## ZrTi2Ni2Pd2As4 [Pm]
r2SCAN + SOC results
remark: The undoped crystal's own electrons and holes change the coefficient by 10 μV/K or more up to 10²⁰ per cm³ at 300 K, up to 10²¹ at 600 K and up to 10²¹ at 900 K, and the second set's often at heavier doping and lower temperature too. Those values, of which some even have their sign reversed, hang on the overlap, and on giving electrons and holes the same relaxation time. r2SCAN can close a real gap
intrinsic Seebeck coefficient along the direction of highest electrical conductivity at 300 K: 6 μV K⁻¹
intrinsic Seebeck coefficient along the direction of highest electrical conductivity at 600 K: 25 μV K⁻¹
intrinsic Seebeck coefficient along the direction of highest electrical conductivity at 900 K: 37 μV K⁻¹
intrinsic Seebeck coefficient along the second most conductive axis at 300 K: -25 μV K⁻¹
intrinsic Seebeck coefficient along the second most conductive axis at 600 K: -19 μV K⁻¹
intrinsic Seebeck coefficient along the second most conductive axis at 900 K: -13 μV K⁻¹

## Sr2AgBi [Fm-3m]
r2SCAN + SOC results
remark: The undoped crystal's own electrons and holes change the coefficient by 10 μV/K or more up to 10¹⁹ per cm³ at 300 K, up to 10²⁰ at 600 K and up to 10²⁰ at 900 K, and the second set's often at heavier doping and lower temperature too. Those values, of which some even have their sign reversed, hang on the gap, and on giving electrons and holes the same relaxation time. r2SCAN usually makes a gap too narrow. HSE06 gives these bands a gap of 0.04 eV
thermopower S (undoped, T = 300 K): -12 μV K⁻¹
thermopower S (undoped, T = 600 K): -32 μV K⁻¹
thermopower S (undoped, T = 900 K): -28 μV K⁻¹

## Ag5InF8 [C2/m]
r2SCAN + SOC results
remark: The undoped crystal's own electrons and holes change the coefficient by 10 μV/K or more up to 10¹⁸ per cm³ at 600 K and up to 10²⁰ at 900 K, and the second set's often at heavier doping and lower temperature too. Those values, of which some even have their sign reversed, hang on the gap, and on giving electrons and holes the same relaxation time. r2SCAN usually makes a gap too narrow. HSE06 gives these bands a gap of 2.23 eV; The holes are so heavy that they may hop rather than move in bands, which the calculation assumes
intrinsic Seebeck coefficient along the direction of highest electrical conductivity at 600 K: -613 μV K⁻¹
intrinsic Seebeck coefficient along the direction of highest electrical conductivity at 900 K: -429 μV K⁻¹
intrinsic Seebeck coefficient along the second most conductive axis at 600 K: -676 μV K⁻¹
intrinsic Seebeck coefficient along the second most conductive axis at 900 K: -458 μV K⁻¹
undoped Seebeck coefficient along the third-best conducting direction at 600 K: -665 μV K⁻¹
undoped Seebeck coefficient along the third-best conducting direction at 900 K: -451 μV K⁻¹

## Ru3Al2Si3 [P-1]
HSE06 + SOC results
undoped Seebeck coefficient along the third-best conducting direction at 300 K: 748 μV K⁻¹
undoped Seebeck coefficient along the third-best conducting direction at 600 K: 447 μV K⁻¹
undoped Seebeck coefficient along the third-best conducting direction at 900 K: 301 μV K⁻¹

## Cd5TeS4 [R3m]
HSE06 + SOC results
thermoelectric power of the undoped crystal parallel to the a axis at 300 K: -56 μV K⁻¹
thermoelectric power of the undoped crystal parallel to the a axis at 600 K: -39 μV K⁻¹
thermoelectric power of the undoped crystal parallel to the a axis at 900 K: -42 μV K⁻¹
intrinsic c-axis thermopower at 300 K: -643 μV K⁻¹
intrinsic c-axis thermopower at 600 K: -399 μV K⁻¹
intrinsic c-axis thermopower at 900 K: -322 μV K⁻¹

## BiInTe3 [P21/m]
r2SCAN + SOC results
remark: The undoped crystal's own electrons and holes change the coefficient by 10 μV/K or more up to 10¹⁹ per cm³ at 300 K, up to 10²⁰ at 600 K and up to 10²⁰ at 900 K, and the second set's often at heavier doping and lower temperature too. Those values, of which some even have their sign reversed, hang on the gap, and on giving electrons and holes the same relaxation time. r2SCAN usually makes a gap too narrow. HSE06 gives these bands a gap of 0.24 eV
intrinsic Seebeck coefficient along the direction of highest electrical conductivity at 300 K: -314 μV K⁻¹
intrinsic Seebeck coefficient along the direction of highest electrical conductivity at 600 K: -212 μV K⁻¹
intrinsic Seebeck coefficient along the direction of highest electrical conductivity at 900 K: -146 μV K⁻¹
intrinsic Seebeck coefficient along the second most conductive axis at 300 K: 199 μV K⁻¹
intrinsic Seebeck coefficient along the second most conductive axis at 600 K: 121 μV K⁻¹
intrinsic Seebeck coefficient along the second most conductive axis at 900 K: 83 μV K⁻¹

## AuGeAs [C2]
HSE06 + SOC results
thermopower S (undoped, T = 300 K): -146 μV K⁻¹
thermopower S (undoped, T = 600 K): -17 μV K⁻¹
thermopower S (undoped, T = 900 K): 19 μV K⁻¹

## BaGa2Te4 [Cccm]
r2SCAN + SOC results
remark: The undoped crystal's own electrons and holes change the coefficient by 10 μV/K or more up to 10¹⁸ per cm³ at 600 K and up to 10¹⁹ at 900 K, and the second set's often at heavier doping and lower temperature too. Those values, of which some even have their sign reversed, hang on the gap, and on giving electrons and holes the same relaxation time. r2SCAN usually makes a gap too narrow. HSE06 gives these bands a gap of 0.95 eV
intrinsic c-axis thermopower at 300 K: -662 μV K⁻¹
intrinsic c-axis thermopower at 600 K: -337 μV K⁻¹
intrinsic c-axis thermopower at 900 K: -242 μV K⁻¹

## BaP8 [P-1]
HSE06 + SOC results
intrinsic Seebeck coefficient along the direction of highest electrical conductivity at 900 K: 152 μV K⁻¹
undoped Seebeck coefficient along the third-best conducting direction at 900 K: -536 μV K⁻¹

## CaCdPb [P-62m]
r2SCAN + SOC results
remark: The undoped crystal's own electrons and holes change the coefficient by 10 μV/K or more up to 10²⁰ per cm³ at 300 K, up to 10²¹ at 600 K and up to 10²¹ at 900 K, and the second set's often at heavier doping and lower temperature too. Those values, of which some even have their sign reversed, hang on the overlap, and on giving electrons and holes the same relaxation time. r2SCAN can close a real gap. HSE06 gives these bands no gap
thermopower S (undoped, T = 300 K): -28 μV K⁻¹
thermopower S (undoped, T = 600 K): -49 μV K⁻¹
thermopower S (undoped, T = 900 K): -59 μV K⁻¹

## NaCu3Te2 [R-3m]
HSE06 + SOC results
thermopower S (undoped, T = 600 K): -367 μV K⁻¹
thermopower S (undoped, T = 900 K): -296 μV K⁻¹

## BaMg2Sn2 [P4/nmm]
r2SCAN + SOC results
remark: The undoped crystal's own electrons and holes change the coefficient by 10 μV/K or more up to 10²¹ per cm³ at 300 K, up to 10²¹ at 600 K and up to 10²¹ at 900 K, and the second set's often at heavier doping and lower temperature too. Those values, of which some even have their sign reversed, hang on the overlap, and on giving electrons and holes the same relaxation time. r2SCAN can close a real gap. HSE06 gives these bands no gap
thermopower S (undoped, T = 300 K): 3 μV K⁻¹
thermopower S (undoped, T = 900 K): -1 μV K⁻¹

## trigonal holmium trihydride
r2SCAN + SOC results
remark: The undoped crystal's own electrons and holes change the coefficient by 10 μV/K or more up to 10¹⁹ per cm³ at 300 K, up to 10¹⁹ at 600 K and up to 10²⁰ at 900 K, and the second set's often at heavier doping and lower temperature too. Those values hang on the gap, and on giving electrons and holes the same relaxation time. r2SCAN usually makes a gap too narrow. In the DFT code and without spin-orbit coupling, HSE06 gives these bands a gap of 0.18 eV
thermoelectric power of the undoped crystal parallel to the a axis at 300 K: 2 μV K⁻¹
thermoelectric power of the undoped crystal parallel to the a axis at 600 K: 4 μV K⁻¹
thermoelectric power of the undoped crystal parallel to the a axis at 900 K: 4 μV K⁻¹
intrinsic c-axis thermopower at 300 K: 25 μV K⁻¹
intrinsic c-axis thermopower at 600 K: 28 μV K⁻¹
intrinsic c-axis thermopower at 900 K: 28 μV K⁻¹

## AuGeP [C2]
r2SCAN + SOC results
remark: The undoped crystal's own electrons and holes change the coefficient by 10 μV/K or more up to 10¹⁸ per cm³ at 600 K and up to 10¹⁹ at 900 K, and the second set's often at heavier doping and lower temperature too. Those values hang on the gap, and on giving electrons and holes the same relaxation time. r2SCAN usually makes a gap too narrow. HSE06 gives these bands a gap of 0.57 eV
intrinsic Seebeck coefficient along the direction of highest electrical conductivity at 300 K: 214 μV K⁻¹
intrinsic Seebeck coefficient along the direction of highest electrical conductivity at 600 K: 113 μV K⁻¹
intrinsic Seebeck coefficient along the direction of highest electrical conductivity at 900 K: 78 μV K⁻¹
intrinsic Seebeck coefficient along the second most conductive axis at 300 K: -560 μV K⁻¹
intrinsic Seebeck coefficient along the second most conductive axis at 600 K: -299 μV K⁻¹
intrinsic Seebeck coefficient along the second most conductive axis at 900 K: -202 μV K⁻¹

## AlSiP3 [Pnma]
r2SCAN + SOC results
remark: The undoped crystal's own electrons and holes change the coefficient by 10 μV/K or more up to 10¹⁸ per cm³ at 600 K and up to 10¹⁹ at 900 K, and the second set's often at heavier doping and lower temperature too. Those values hang on the gap, and on giving electrons and holes the same relaxation time. r2SCAN usually makes a gap too narrow. HSE06 gives these bands a gap of 0.87 eV
thermoelectric power of the undoped crystal parallel to the a axis at 300 K: -153 μV K⁻¹
thermoelectric power of the undoped crystal parallel to the a axis at 600 K: -95 μV K⁻¹
thermoelectric power of the undoped crystal parallel to the a axis at 900 K: -77 μV K⁻¹
intrinsic b-axis thermopower at 300 K: -854 μV K⁻¹
intrinsic b-axis thermopower at 600 K: -532 μV K⁻¹
intrinsic b-axis thermopower at 900 K: -414 μV K⁻¹

## monoclinic Pt3Si
r2SCAN + SOC results
remark: The undoped crystal's own electrons and holes change the coefficient by 10 μV/K or more up to 10²¹ per cm³ at 300 K, up to 10²¹ at 600 K and up to 10²¹ at 900 K, and the second set's often at heavier doping and lower temperature too. Those values hang on the overlap, and on giving electrons and holes the same relaxation time
undoped Seebeck coefficient along the third-best conducting direction at 300 K: 17 μV K⁻¹
undoped Seebeck coefficient along the third-best conducting direction at 600 K: 29 μV K⁻¹
undoped Seebeck coefficient along the third-best conducting direction at 900 K: 27 μV K⁻¹

## DyMoB4 [Pbam]
r2SCAN + SOC results
remark: The undoped crystal's own electrons and holes change the coefficient by 10 μV/K or more up to 10¹⁸ per cm³ at 300 K, up to 10¹⁹ at 600 K and up to 10²⁰ at 900 K, and the second set's often at heavier doping and lower temperature too. Those values, of which some even have their sign reversed, hang on the gap, and on giving electrons and holes the same relaxation time. r2SCAN usually makes a gap too narrow. In the DFT code and without spin-orbit coupling, HSE06 gives these bands a gap of 0.49 eV
thermopower S (undoped, T = 300 K): 48 μV K⁻¹
thermopower S (undoped, T = 600 K): 9 μV K⁻¹
thermopower S (undoped, T = 900 K): -13 μV K⁻¹

## IrAsP [P21/c]
r2SCAN + SOC results
remark: The undoped crystal's own electrons and holes change the coefficient by 10 μV/K or more up to 10¹⁸ per cm³ at 900 K, and the second set's often at heavier doping and lower temperature too. Those values hang on the gap, and on giving electrons and holes the same relaxation time. r2SCAN usually makes a gap too narrow. HSE06 gives these bands a gap of 1.30 eV
thermopower S (undoped, T = 600 K): 433 μV K⁻¹
thermopower S (undoped, T = 900 K): 312 μV K⁻¹

## 2H-tungsten disulphide [P63/mmc]
r2SCAN + SOC results
remark: The undoped crystal's own electrons and holes change the coefficient by 10 μV/K or more up to 10¹⁸ per cm³ at 900 K, and the second set's often at heavier doping and lower temperature too. Those values hang on the gap, and on giving electrons and holes the same relaxation time. r2SCAN usually makes a gap too narrow. HSE06 gives these bands a gap of 1.51 eV
thermopower S (undoped, T = 900 K): -69 μV K⁻¹

## Tl2HgGeTe4 [I-42m]
HSE06 + SOC results
thermopower S (undoped, T = 300 K): -324 μV K⁻¹
thermopower S (undoped, T = 600 K): -205 μV K⁻¹
thermopower S (undoped, T = 900 K): -170 μV K⁻¹

## Sc2Mo3Si4 [Pnma]
r2SCAN + SOC results
remark: The undoped crystal's own electrons and holes change the coefficient by 10 μV/K or more up to 10²¹ per cm³ at 300 K, up to 10²¹ at 600 K and up to 10²¹ at 900 K, and the second set's often at heavier doping and lower temperature too. Those values, of which some even have their sign reversed, hang on the overlap, and on giving electrons and holes the same relaxation time. HSE06 gives these bands no gap
thermoelectric power of the undoped crystal parallel to the a axis at 300 K: -41 μV K⁻¹
thermoelectric power of the undoped crystal parallel to the a axis at 600 K: -74 μV K⁻¹
thermoelectric power of the undoped crystal parallel to the a axis at 900 K: -81 μV K⁻¹
intrinsic b-axis thermopower at 300 K: 34 μV K⁻¹
intrinsic b-axis thermopower at 600 K: 44 μV K⁻¹
intrinsic b-axis thermopower at 900 K: 45 μV K⁻¹

## Ba2WS5 [I4mm]
HSE06 + SOC results
thermopower S (undoped, T = 600 K): 45 μV K⁻¹
thermopower S (undoped, T = 900 K): 8 μV K⁻¹

## LaPt2B [P6222]
r2SCAN + SOC results
remark: The undoped crystal's own electrons and holes change the coefficient by 10 μV/K or more up to 10²¹ per cm³ at 300 K, up to 10²¹ at 600 K and up to 10²¹ at 900 K, and the second set's often at heavier doping and lower temperature too. Those values, of which some even have their sign reversed, hang on the overlap, and on giving electrons and holes the same relaxation time. r2SCAN can close a real gap. HSE06 gives these bands no gap
thermopower S (undoped, T = 300 K): 0 μV K⁻¹
thermopower S (undoped, T = 600 K): -1 μV K⁻¹
thermopower S (undoped, T = 900 K): -3 μV K⁻¹

## stannite-type copper zinc silicon sulfide
r2SCAN + SOC results
thermoelectric power of the undoped crystal parallel to the a axis at 900 K: -633 μV K⁻¹
intrinsic c-axis thermopower at 900 K: -591 μV K⁻¹

## Sn2SeS3 [Pm]
r2SCAN + SOC results
remark: The undoped crystal's own electrons and holes change the coefficient by 10 μV/K or more up to 10¹⁸ per cm³ at 900 K, and the second set's often at heavier doping and lower temperature too. Those values hang on the gap, and on giving electrons and holes the same relaxation time. r2SCAN usually makes a gap too narrow. HSE06 gives these bands a gap of 1.75 eV
thermopower S (undoped, T = 900 K): -441 μV K⁻¹

## Ge5TeSe4 [C2/m]
HSE06 + SOC results
undoped Seebeck coefficient along the third-best conducting direction at 300 K: 338 μV K⁻¹
undoped Seebeck coefficient along the third-best conducting direction at 600 K: 178 μV K⁻¹
undoped Seebeck coefficient along the third-best conducting direction at 900 K: 111 μV K⁻¹

## BaMg2Ge2 [I4/mmm]
HSE06 + SOC results
thermoelectric power of the undoped crystal parallel to the a axis at 300 K: 6 μV K⁻¹
thermoelectric power of the undoped crystal parallel to the a axis at 600 K: 12 μV K⁻¹
thermoelectric power of the undoped crystal parallel to the a axis at 900 K: 15 μV K⁻¹
intrinsic c-axis thermopower at 300 K: -14 μV K⁻¹
intrinsic c-axis thermopower at 600 K: -37 μV K⁻¹
intrinsic c-axis thermopower at 900 K: -73 μV K⁻¹

## Ca2Sc2Si2O [I4/mmm]
r2SCAN + SOC results
remark: The undoped crystal's own electrons and holes change the coefficient by 10 μV/K or more up to 10²⁰ per cm³ at 300 K, up to 10²⁰ at 600 K and up to 10²¹ at 900 K, and the second set's often at heavier doping and lower temperature too. Those values, of which some even have their sign reversed, hang on the overlap, and on giving electrons and holes the same relaxation time. r2SCAN can close a real gap
thermopower S (undoped, T = 300 K): -20 μV K⁻¹
thermopower S (undoped, T = 600 K): -15 μV K⁻¹
thermopower S (undoped, T = 900 K): -5 μV K⁻¹

## cadmium diarsenide [I4122]
r2SCAN + SOC results
remark: The undoped crystal's own electrons and holes change the coefficient by 10 μV/K or more up to 10¹⁸ per cm³ at 600 K and up to 10¹⁹ at 900 K, and the second set's often at heavier doping and lower temperature too. Those values, of which some even have their sign reversed, hang on the gap, and on giving electrons and holes the same relaxation time. r2SCAN usually makes a gap too narrow. HSE06 gives these bands a gap of 0.93 eV
thermopower S (undoped, T = 300 K): -453 μV K⁻¹
thermopower S (undoped, T = 600 K): -297 μV K⁻¹
thermopower S (undoped, T = 900 K): -226 μV K⁻¹

## ReNCl4 [I4]
r2SCAN + SOC results
remark: The undoped crystal's own electrons and holes change the coefficient by 10 μV/K or more up to 10¹⁹ per cm³ at 900 K, and the second set's often at heavier doping and lower temperature too. Those values hang on the gap, and on giving electrons and holes the same relaxation time. r2SCAN usually makes a gap too narrow. HSE06 gives these bands a gap of 1.87 eV
thermoelectric power of the undoped crystal parallel to the a axis at 900 K: 8 μV K⁻¹
intrinsic c-axis thermopower at 900 K: 189 μV K⁻¹

## Ca2HfZrN4 [P2/m]
HSE06 + SOC results
thermopower S (undoped, T = 900 K): -287 μV K⁻¹

## tantalum nickel sulfide [Cmcm]
r2SCAN + SOC results
remark: The undoped crystal's own electrons and holes change the coefficient by 10 μV/K or more up to 10²⁰ per cm³ at 300 K, up to 10²⁰ at 600 K and up to 10²¹ at 900 K, and the second set's often at heavier doping and lower temperature too. Those values, of which some even have their sign reversed, hang on the gap, and on giving electrons and holes the same relaxation time. r2SCAN usually makes a gap too narrow. HSE06 gives these bands a gap of 0.46 eV
intrinsic c-axis thermopower at 300 K: 149 μV K⁻¹
intrinsic c-axis thermopower at 600 K: 147 μV K⁻¹
intrinsic c-axis thermopower at 900 K: 134 μV K⁻¹